Simulation summary

[HSE06] B3 magnesium selenide, Cu-on-Mg substitution (Cu(Mg)): (0/1+) CTL above the VBM = 0.20 eV, (0/1+) CTL below the CBM = 3.47 eV, (1−/0) CTL above the VBM = 1.52 eV, (1−/0) CTL below the CBM = 2.14 eV
[r2SCAN] Ta2OsB2 (space group P4/mnc): V_zz at the Ta nucleus = -10.9 ×10²¹ V/m², magnitude of e²qQ/h at the Ta site = 832 MHz, max. NQR freq. (Ta) = 171 MHz, V_zz at the B nucleus = -0.35 ×10²¹ V/m²
[r²SCAN+rVV10] copper hafnium telluride (Cu2HfTe3) (space group No. 11): energy above hull (E_hull) = 19 meV per atom, cohesion energy = 4.27 eV/atom, ρ_calc = 7.42 g/cc, heat of formation with spin-orbit effects included = -0.521 eV/atom
[r²SCAN with spin–orbit coupling] Ba2Ge5N8 (space group No. 31), electron transport: highest power factor normalised by the relaxation time at 300 K = 2.2 ×10¹⁰ W/(m K² s), highest power factor normalised by the relaxation time at 600 K = 6.0 ×10¹⁰ W/(m K² s), highest power factor normalised by the relaxation time at 900 K = 11 ×10¹⁰ W/(m K² s)
[r²SCAN+U] molybdenum oxide (Mo4O11) (space group No. 9): effective electron mass at 2° to the a direction = 1.1 m_e, m_e* along b = 1.7 m_e, electron effective mass at 2° from the normal to the ab plane = 12 m_e
[r²SCAN+rVV10] dithorium triselenide (Th2Se3) (space group No. 62): net magnetization = 0.06 μ_B/atom
[r2SCAN] HfZr2Ir6Pt3 (space group C2/m): V/N = 15.6 Å^3/atom
[r2SCAN] Sc6ZnP2Se3 (space group No. 12): elastic modulus c44 = 76.7 GPa, elastic modulus c55 = 42.1 GPa, elastic modulus c66 = 36.2 GPa, elastic modulus c15 = 16.1 GPa, elastic modulus c25 = -10.3 GPa, elastic modulus c35 = -10.0 GPa